Calculated properties

According to DFT (r2SCAN), C4FeY2 (space group Ibam) has a thermal expansion at 300 K (a) of 1.3 ppm/K, a thermal expansion at 300 K (b) of 12.7 ppm/K and a thermal expansion at 300 K (c) of 7.1 ppm/K.